Calculated properties

WTiS4 in Cm, no. 8 | r²SCAN+D3(BJ) | mean distance between the titanium site and the 6 closest atoms: 2.431 Å